DFT results

Compound & Symmetry & Functional & Energy above the hull (EAH) [meV per atom] & E_coh [eV atom⁻¹] & Total density of states (TDOS) at EF [per eV per atom] & Bare linear specific-heat coefficient γb [mJ/(mol K²)] & Density ρ [g/cc] \\
\hline
CaPd₄Ag₂ & I4/mmm & r²SCAN & 70 & 3.75 & 0.30 & 4.97 & 9.13 \\